Calculated properties

* Mg2Cd2TeSe3 (Cm): r2SCAN meta-GGA configurational energy (C2 ordering taken as zero) 0.653 meV per atom